Computed values

Formula  System  Functional  Electronic DOS in a window of about ±0.2 eV centered on the Fermi energy [states/eV per atom]
C54-TiSi2  at a pressure of 4 GPa  optB88-vdW  0.368